CsKLuInCl<sub>6</sub> (space group R3) (keeping the CsKScInCl<sub>6</sub> lattice) was studied in PBEsol, where its lowest optical phonon frequency at Γ (imaginary shown as negative) equals 35.25 cm-1, its average ε<sub>∞</sub> equals 3.289, its mean long-wavelength refractive index equals 1.813 and its optical anisotropy Δn (n<sub>e</sub> − n<sub>o</sub>) equals -0.034.